DFT results

With r²SCAN, we obtain for Mg2RhSn [P63/mmc] a crystallographic density D$_{x}$ of 5.85 g/cc, an energy relative to competing phases of -17 meV/atom, a cohesion energy of 3.51 eV atom⁻¹ and a total density of states (TDOS) at E$_{F}$ of 0.33 per eV per atom.

With r²SCAN, we obtain for Co5 Fe1 [Cmmm] a bulk elastic modulus of 204 GPa.

With r²SCAN + spin-orbit coupling, we obtain for Hf1 S3 [P2$_{1}$/m] an intrinsic S at T = 900 K (DOS scattering model) of -693 uV/K.

Calculations on Hf1 S5 Te1 W2 [Cm] with PET-MAD-S 1.6+D3(BJ) (machine-learned potential) yield a G$_{VRH}$ of 22.37 GPa, a Hill-averaged Young's modulus of 56.45 GPa and a VRH Poisson's ratio of 0.262.

Calculations on Ca2 Ga1 Ge4 Ni3 [P$\bar{4}$m2] with r²SCAN yield a Ca 3d projected DOS at the Fermi level (states/eV per Ca atom) of 0.26, a Ni 3d projected DOS at the Fermi level (states/eV per Ni atom) of 0.49, a Ga 4s projected DOS at the Fermi level (states/eV per Ga atom) of 0.025, a Ga 4p projected DOS at the Fermi level (states/eV per Ga atom) of 0.14, a Ge 4s projected DOS at the Fermi level (states/eV per Ge atom) of 0.037 and a Ge 4p projected DOS at the Fermi level (states/eV per Ge atom) of 0.34.

With r²SCAN, we obtain for V3Ru2Rh [P4/mmm] an average partial charge on vanadium by Bader partitioning of 1.12 e, an average partial charge on ruthenium by Bader partitioning of -1.11 e and an average partial charge on rhodium by Bader partitioning of -1.14 e.

With r²SCAN, we obtain for Sc3ZrO [P4/mmm] a modulus of rigidity of 37 GPa and an elastic modulus of 98 GPa.

With phonons alone in r²SCAN, at 300 K, we obtain for cubic Zr$_{2}$C [Fd$\bar{3}$m] (spin-orbit: if heavy) a resistivity due to phonon scattering at room temperature, calculated with the r2SCAN functional and any correction for spin-orbit interaction of 20.63 micro-ohm cm and a r2SCAN electron mean free path at room temperature, including any spin-orbit correction of 13.3 nm.

With r²SCAN, we obtain for LiAg3O2 [Ibam] a √⟨u²⟩ per Cartesian component for Li at 298 K of 0.122 Å, a √⟨u²⟩ per Cartesian component for Ag at 298 K of 0.118 Å and a √⟨u²⟩ per Cartesian component for O at 298 K of 0.111 Å.

Calculations on TlCuSnTe3 [P21/m] with r²SCAN+rVV10 yield an electric field gradient V$_{zz}$ at Tl of -3.44 ×10²¹ V/m², an asymmetry parameter of the electric field gradient at Tl of 0.05, an electric field gradient V$_{zz}$ at Cu of 2.23 ×10²¹ V/m², an asymmetry parameter of the electric field gradient at Cu of 0.08, an unsigned quadrupole coupling constant (QCC) of Cu of 11.9 MHz and a maximum copper nuclear quadrupole resonance (NQR) frequency of 5.93 MHz.

Calculations on Ba1 K2 O7 Pu2 [I4/mmm] with r²SCAN yield a shortest Pu–O bond length of 1.95 Å, a shortest K–O bond length of 2.65 Å and a shortest Ba–O bond length of 2.94 Å.

With r²SCAN+rVV10, we obtain for α-SnS [Pnma] (at 300 K) a median speed of heat-carrying phonons along the lowest-κ direction of 1.1 km/s and a median heat-carrier lifetime in the least thermally conductive direction of 8.9 ps.